First-principles data

Calculations on La2MnGa10 [I4/mmm] with PBE yield a unit cell volume of 518.2 Å³ and a number of atoms in the cell of 26.
With PBEsol, we obtain for lanthanum zinc germanide (LaZnGe3) [I-4m2] a unit cell volume (10 atoms) of 205.7 Å³.
With r2SCAN, we obtain for CaTi2O4 [Cmcm] a unit cell volume (28 atoms) of 299.0 Å³ and a volume per atom of 10.68 Å³.
Calculations on YCuZnP2 [P3m1] with r2SCAN yield a unit cell volume (Z = 1) of 88.55 Å³.